Within PBEsol, a ZrIr2(001) slab [I41/amd, no. 141] (18.5 Å film) is found to have a density of electronic states g(E) within roughly 0.2 eV on either side of the Fermi level of 0.750 states/eV per atom. Within HSE06 + SOC, holes in BaCuSF [P4/nmm, no. 129] is found to have a thermopower S with 1e+18 carriers/cm³ at 600 K of 694 μV K⁻¹, a thermopower S with 1e+19 carriers/cm³ at 600 K of 496 μV K⁻¹, a thermopower S with 1e+20 carriers/cm³ at 600 K of 298 μV K⁻¹ and a thermopower S with 1e+21 carriers/cm³ at 600 K of 105 μV K⁻¹. Rb3KNa2Br6 [C2/m, no. 12] was studied in r2SCAN+rVV10, where its V/N equals 34.1 A^3/atom. Holes in CaGaGe [P63/mmc, no. 194] was studied in r2SCAN + SOC (remark: The undoped crystal's own electrons and holes change the coefficient by 10 μV/K or more up to 10²¹ per cm³ at 300 K, up to 10²¹ at 600 K and up to 10²¹ at 900 K, and the second set's often at heavier doping and lower temperature too. Those values, of which some even have their sign reversed, hang on the overlap, and on giving electrons and holes the same relaxation time. r2SCAN can close a real gap. HSE06 gives these bands no gap), where its thermopower S with 1e+21 carriers/cm³ at 300 K equals -12 μV K⁻¹. AgGaGeSe4 [I-4] was studied in PET-OMat-S (machine-learned potential), where its V/N equals 26.4 A^3/atom. Cs2RbSb2Cl9 [P-3m1, no. 164] was studied in HSE06, where its calculated smallest direct band-gap energy Eg,dir equals 2.97 eV, its calculated band gap with SOC equals 2.63 eV and its calculated minimum direct band gap with spin-orbit coupling equals 2.78 eV. Within BLYP, TiRu3RhAl3 [Amm2, no. 38] is found to have a ΔEf of -0.84 eV atom⁻¹. NpBr4 [C2/m, no. 12] was studied in HSE06, where its calculated smallest direct band-gap energy Eg,dir equals 2.15 eV. Within optB88-vdW, RuCuTi2 [Fm-3m, no. 225] is found to have a lowest optical phonon frequency at Γ (imaginary shown as negative) of 136.3 cm^-1. Within PBE+D3, Sc5Ga3 [P63/mcm, no. 193] is found to have a net magnetization of 0.00 μB per atom. Within r2SCAN, La3CoGa [C2/m] is found to have a ħω_p of 2.19 eV, a root mean square (RMS) electron velocity on the Fermi surface of 2.63 ×10⁵ m/s, a resistivity–mean free path product (ρλ) of 29.7 ×10⁻¹⁶ Ω m², a lowest plasma frequency ωp of 1.92 eV, a maximum plasma energy ħω_p of 2.58 eV and a resistivity scaling figure of merit ρλ for the best axis of 22.1 ×10⁻¹⁶ Ω m². Within r2SCAN, YAsS [Pnma, no. 62] is found to have a root-mean-square displacement of Y along one axis at 298 K of 0.075 angstrom, a root-mean-square displacement of As along one axis at 298 K of 0.079 angstrom and a root-mean-square displacement of S along one axis at 298 K of 0.076 angstrom. Within r2SCAN+rVV10, Cs2HfBrCl5 [I4mm, no. 107] is found to have an electron band mass of 2.10 m₀. Within r2SCAN, HfSnO4 [Cmmm, no. 65] (at 300 K) is found to have a cubic force at classical thermal amplitudes (% of harmonic) of 13, a percentage contribution of four-phonon processes to the scattering of heat-carrying phonons of 4 and a percent of lattice heat conduction due to interband phonon tunneling of 1. Within r2SCAN+rVV10, AlO(NO3) [Cmcm] is found to have a net magnetization of 0.00 μB per atom. Within r2SCAN, Nb2TeO8 [C2/m, no. 12] is found to have a calculated band gap of 2.86 eV. Within r2SCAN, SrPt2In [Pmma] is found to have an average QTAIM atomic volume of Sr of 18.8 Å^3, an average QTAIM atomic volume of Pt of 21.9 Å^3 and an average QTAIM atomic volume of In of 28.3 Å^3. A substitutional Bi impurity at the Sn site in Mg4HfSnO8 [F-43m, no. 216] (1 in 4) was studied in optB88-vdW (remark: doubtful: it includes the strain energy of another functional's geometry), where its substitution energy equals 2.41 eV. Within r2SCAN, Ba2Ru3O10 [C2/m] is found to have a ΔEf of -1.70 eV atom⁻¹. Tl2PbNp3S8 [R3m] was studied in r2SCAN+rVV10, where its energy above hull (E_hull) equals 109 meV per atom, its atomisation energy per atom equals 4.66 eV atom⁻¹, its ρ equals 6.18 g/cm3 and its formation enthalpy with spin-orbit coupling equals -1.253 eV atom⁻¹. TiPd12Sn3 [P4/mmm, no. 123] was studied in r2SCAN, where its ħω_p equals 2.36 eV, its root mean square (RMS) electron velocity on the Fermi surface equals 3.83 ×10⁵ m/s, its resistivity–mean free path product (ρλ) equals 35.4 ×10⁻¹⁶ Ω m², its lowest plasma frequency ωp equals 2.02 eV, its maximum plasma energy ħω_p equals 2.52 eV and its resistivity scaling figure of merit ρλ for the best axis equals 31.9 ×10⁻¹⁶ Ω m². Tb2OSeF2 [P63/m, no. 176] was studied in HSE06, where its high-frequency dielectric constant ε∞ equals 4.28, its refractive index equals 2.07, its birefringence equals 0.168, its electronic zero-frequency reflectivity R(0) equals 0.121 and its electronic part of the polarisability (αel) equals 12.0 Å³ per formula unit. Ba5(AsO4)3Cl [P63/m] was studied in r2SCAN, where its root-mean-square displacement of barium along the c axis at 298 K equals 0.087 angstrom, its square root of the mean-square displacement (MSD) of Ba along an axis normal to c at 298 K equals 0.100 angstrom, its root-mean-square displacement of arsenic along the c axis at 298 K equals 0.083 angstrom, its square root of the mean-square displacement (MSD) of As along an axis normal to c at 298 K equals 0.083 angstrom, its root-mean-square displacement of oxygen along the c axis at 298 K equals 0.118 angstrom and its square root of the mean-square displacement (MSD) of O along an axis normal to c at 298 K equals 0.126 angstrom. Measurements on FeBr2 (P-3m1) find a formation enthalpy of -249.8 kJ/mol (298 K). FeBr2 [P-3m1] was studied in PBEsol, where its ΔEf equals -0.38 eV atom⁻¹.